Simulation summary

r²SCAN predicts that Rh<sub>2</sub>MnGe (space group P4/mmm) has a L* (CIELAB colour) of 73, a CIE a* of 2, a b* (CIELAB color) of -3 and a metric chroma C*<sub>ab</sub> of 3. r2SCAN+U predicts that NiTeF<sub>6</sub> (space group R-3) has a ⟨V<sub>Bader</sub>⟩(Ni) of 8.8 Å^3, a ⟨V<sub>Bader</sub>⟩(Te) of 13.1 Å^3 and a ⟨V<sub>Bader</sub>⟩(F) of 15.0 Å^3. r2SCAN+U predicts that VF3 (space group P21/c) has an energy above the ground-state hull of 0.0 meV/atom and a crystal density of 3.49 g cm⁻³. In the lab, VF3 (rhombohedral, R-3c) shows a density of 3.46 g/cm³ (X-ray). r²SCAN predicts that the (021) surface of La3Cu (space group Cmcm) (ending in La over LaCu) has a direction-averaged surface stress (tensile positive) of 0.6 N/m. r²SCAN predicts that CaB<sub>12</sub>H<sub>12</sub> (space group C2/c) has an average phonon frequency of the Ca atoms of 150 1/cm, an average phonon frequency of the B atoms of 725 1/cm and an average phonon frequency of the H atoms of 1384 1/cm. GGA-PBEsol predicts that Sr<sub>2</sub>Zn<sub>2</sub>Al (space group Immm) has a lowest optical phonon frequency at Γ (imaginary shown as negative) of 80.10 1/cm, an EPC constant λ of 0.541 and an average distance an electron travels between collisions at room temperature of 4.416 nm. r²SCAN predicts that MgTi2MnIr2Ga2 (space group P-4m2) has a plasma frequency of 0.41 eV, a r.m.s. Fermi speed of 1.18 ×10⁵ m/s, an interconnect figure of merit ρλ of 380 ×10⁻¹⁶ Ω m², a minimum plasma frequency of 0.21 eV, a largest principal value of ω<sub>p</sub> of 0.48 eV and a ρλ product along the best axis of 287 ×10⁻¹⁶ Ω m². r²SCAN predicts that CaIr3B2 (space group P6/mmm) has a computed band-gap energy of 0.00 eV. PET-OMat-S (machine-learned potential) predicts that CsKSe (space group P4<sub>2</sub>/mmc) (constrained to the CsRbSe lattice) has a lowest optical phonon frequency at Γ (imaginary shown as negative) of 30.99 1/cm. GGA-PBEsol predicts that Ti<sub>3</sub>Co<sub>3</sub>NiPtAl<sub>2</sub> (space group Cm) has a ΔE<sub>f</sub> of -0.61 eV/atom. G0W0+BSE gives CdAuF<sub>5</sub> (space group P-1) a lowest direct exciton binding energy of 4.343 eV, a spectral position of the lowest-energy bright exciton of 5.564 eV and an index of refraction at 589 nm (excitons included) of 1.529. r²SCAN predicts that LaMgCu<sub>2</sub> (space group Pmmn) has a La 5d orbital occupancy per atom of 2.8, an occupied La 5d band center relative to the Fermi level of -1.89 eV, a La 4f orbital occupancy per atom of 0.1, an occupied La 4f band center relative to the Fermi level of -1.83 eV, a Cu 3d orbital occupancy per atom of 9.7 and an occupied Cu 3d band center relative to the Fermi level of -3.10 eV. r2SCAN+rVV10 gives C<sub>13</sub>H<sub>8</sub>ClNO<sub>3</sub> (space group P-1) a N 2p orbital occupancy per atom of 1.8, an occupied N 2p band centre relative to the VBM of -8.08 eV, a Cl 3p orbital occupancy per atom of 5.0 and an occupied Cl 3p band centre relative to the VBM of -3.21 eV. r²SCAN gives ThCo<sub>2</sub>Sn<sub>2</sub> (space group P4/nmm) a Fermi-level DOS projected onto Th 6d orbitals (per eV per Th atom) of 0.58, a Fermi-level DOS projected onto Th 5f orbitals (per eV per Th atom) of 0.25, a Fermi-level DOS projected onto Co 3d orbitals (per eV per Co atom) of 0.66, a Fermi-level DOS projected onto Sn 5s orbitals (per eV per Sn atom) of 0.031 and a Fermi-level DOS projected onto Sn 5p orbitals (per eV per Sn atom) of 0.22. r²SCAN predicts that BaCu<sub>4</sub>Ga<sub>6</sub> (space group P-6m2) has a ΔE<sub>f</sub> of -0.21 eV/atom. r2SCAN+rVV10 gives C<sub>9</sub>H<sub>5</sub>ClN<sub>2</sub>OS (space group P-1) a CBM effective mass of 5.30 m0. r2SCAN+rVV10 gives Li<sub>2</sub>O(111) [Fm-3m] with a TiAlN<sub>2</sub>(001) [P4/mmm] [rock salt (100)] overlayer (remark: this method failed a lab check: work of separation) a W<sub>sep</sub> of 0.95 J m-2. r2SCAN+rVV10 gives C<sub>10</sub>H<sub>12</sub>Br<sub>8</sub>MnN<sub>6</sub> (space group P-1) a Mn 3d orbital occupancy per atom of 5.3, an occupied Mn 3d band centre relative to the VBM of -2.04 eV, a C 2p orbital occupancy per atom of 2.4, an occupied C 2p band centre relative to the VBM of -6.09 eV, a N 2p orbital occupancy per atom of 3.8 and an occupied N 2p band centre relative to the VBM of -6.62 eV. r2SCAN+rVV10 predicts that CsLiCeSe<sub>3</sub> (space group P2<sub>1</sub>/m) has an energy above the ground-state hull of 23 meV/atom, a cohesion energy of 4.18 eV/atom and a crystal density of 4.51 g cm⁻³. r2SCAN+rVV10 predicts that MnTiSe<sub>4</sub> (space group C2/m) has a ΔE<sub>f</sub> of -0.97 eV/atom. GGA-PBEsol predicts that Cs<sub>2</sub>CrClBr<sub>5</sub> (space group I4mm) (alternating spin-up and spin-down (001) planes) has a net magnetization of 0.00 μB per atom. r²SCAN gives BaCa2Si3O9 (space group P-1) a stiffness matrix element C<sub>24</sub> of -4.4 GPa, a stiffness matrix element C<sub>25</sub> of 5.8 GPa, a stiffness matrix element C<sub>26</sub> of 2.0 GPa, a stiffness matrix element C<sub>34</sub> of -5.0 GPa, a stiffness matrix element C<sub>35</sub> of -4.3 GPa and a stiffness matrix element C<sub>36</sub> of 1.5 GPa. r²SCAN predicts that ZrTiIr2Sb2 (space group Pm) has a shear modulus μ of 73.5 GPa, an E-modulus of 192 GPa, a Poisson ratio (ν) of 0.31, a crystal density of 10.5 g cm⁻³, a bulk modulus (K) of 166 GPa and a universal elastic anisotropy index of 0.02. r²SCAN gives BaIn4F12 (space group Im-3m) (remark: has imaginary modes) a most negative phonon frequency of -207 1/cm. r2SCAN shifted to the HSE06 gap predicts that CsK3Cd2Sn2 (space group Pm) has an index of refraction at 589 nm for light polarized 23° from the c-axis of 2.88, a RI at 589 nm (along b) of 3.93 and a refractive index at 589 nm for light polarized at 38° to a of 4.45. DD-r2SCANH predicts that BN (space group R3m) has a DD-r2SCANH minimum direct gap minus fundamental gap of 2.37 eV. r²SCAN gives Y<sub>2</sub>Hf<sub>3</sub>TiRh<sub>6</sub> (space group I4mm) a volume of 17.8 Å^3/atom. r2SCAN with HSE06 band edges predicts that the N<sub>S</sub> defect in KAuS<sub>5</sub> (space group Ibam) (Wyckoff site 8j, x = 0.07, y = 0.16, z = 0, optimal growth conditions for forming the defect) has an E<sub>form</sub> (E<sub>F</sub> at midgap) of 2.83 eV. r2SCAN+U gives MgCoCr<sub>4</sub>O<sub>8</sub> (space group I-4m2) a net magnetization of 0.00 μB per atom. HSE gives NaBO<sub>2</sub> (space group Cmc2<sub>1</sub>) (+3% [010] uniaxial strain) a computed E<sub>g</sub>^dir of 6.007 eV, a strain energy per atom of 2.335 meV/atom and a uniaxial stress (tension positive) of 2.023 GPa. GGA-PBEsol gives Mg<sub>3</sub>La<sub>4</sub>Ge (space group P4/mmm) a near-Fermi-level density of states (DOS, window half-width ≈ 0.2 eV) of 0.946 states/eV per atom. r²SCAN gives LiBaGaAs<sub>2</sub> (space group C2/m) a computed band-gap energy of 0.61 eV.